Simulation summary

[LAK] Ba2LuFeO6 (space group Fm-3m) (remark: not the ground state): unit cell volume (Z = 4) = 555.9 Å³